Computed values

Q: What does LAK give for cotunnite-type strontium dihydride [Pnma]?
A: The unit cell volume is 182.4 Å³, the number of atoms in the cell is 12 and the volume per atom is 15.20 Å³.

Task: estimate the DFT-r2SCAN result for SrCu2Sn2Bi4 [Cmmm].
Answer: unit cell volume (36 atoms) 995.4 Å³ and volume per atom 27.65 Å³

Q: What does vdW-DF3-opt2 give for TaTeS [P2/m]?
A: The unit cell volume is 136.7 Å³ and the number of formula units Z is 2.

Q: What does DFT (LDA) give for NaCaAsO4 [I-4]?
A: The unit cell volume is 232.4 Å³ and the number of formula units Z is 2.

Q: What does HSE06+D3(BJ) give for WMoS3Te [P3m1]?
A: The unit cell volume is 108.4 Å³ and the number of formula units Z is 1.

Task: estimate the DFT-PBE result for titanium disilicide (TiSi2) [Immm].
Answer: unit cell volume (Z = 2) 85.57 Å³

Q: What does r2SCAN+D4 give for ThCBr [C2/m]?
A: The unit cell volume (Z = 4) is 285.5 Å³ and the volume per atom is 23.79 Å³.

Q: What does MS1 give for MgCuP [P63mc]?
A: The unit cell volume (Z = 2) is 89.04 Å³.

Task: estimate the r2SCAN+U result for Ca2VO4 [I41/acd].
Answer: unit cell volume (Z = 8) 664.2 Å³ and volume per atom 11.86 Å³

Task: estimate the DFT-r2SCAN result for PbSn2GeS4 [R3m].
Answer: unit cell volume (hexagonal axes, Z = 3) 589.0 Å³ and volume per atom 24.54 Å³

Q: What does DFT-PBEsol give for TiMoGe4 [P2/c]?
A: The unit cell volume is 182.6 Å³, the number of atoms in the cell is 12 and the volume per atom is 15.22 Å³.

Q: What does HSE06+D3 give for GaSCl [P21/m]?
A: The unit cell volume (6 atoms) is 154.3 Å³ and the volume per atom is 25.72 Å³.

Q: What does r2SCAN+rVV10 give for GaAlN2 [P3m1]?
A: The unit cell volume is 43.36 Å³ and the number of atoms in the cell is 4.

Q: What does MACE-MPA-0 (machine-learned potential) give for Pb8S3Se5 [Pmm2]?
A: The unit cell volume is 466.2 Å³ and the number of formula units Z is 1.

Q: What does DFT-r2SCAN give for Mn6Ir2Au2Al [I4/mmm]?
A: The unit cell volume (22 atoms) is 321.9 Å³.

Task: estimate the DFT-r2SCAN result for Cu2Co2TeO6 [C2/m].
Answer: unit cell volume (22 atoms) 247.2 Å³

Q: What does DFT-r2SCAN give for V2Ru5Ge [Pbam]?
A: The unit cell volume (Z = 2) is 215.0 Å³ and the volume per atom is 13.44 Å³.

Task: estimate the DFT-PBE result for rock-salt VN [Fm-3m].
Answer: unit cell volume 70.44 Å³ and number of formula units Z 4

Task: estimate the DFT-PBE result for chalcopyrite zinc silicon diarsenide.
Answer: unit cell volume 355.9 Å³ and number of atoms in the cell 16

Q: What does PET-OMat-S (machine-learned potential) give for Co4Pd3Mn2 [C2/m]?
A: The unit cell volume is 237.4 Å³ and the number of atoms in the cell is 18.

Task: estimate the MACE-MPA-0+D3(BJ) (machine-learned potential) result for HfZrGeTiO8 [I-4].
Answer: unit cell volume 257.0 Å³ and number of formula units Z 2

Q: What does r2SCAN+rVV10 give for MgZnGe2As4 [Pc]?
A: The unit cell volume (16 atoms) is 374.1 Å³ and the volume per atom is 23.38 Å³.

Task: estimate the OFR2 result for BaY3Al8 [P3m1].
Answer: unit cell volume (Z = 1) 251.8 Å³

Task: estimate the DFT-PBEsol result for TaCo4Si5 [P4/mmm].
Answer: unit cell volume (Z = 1) 113.2 Å³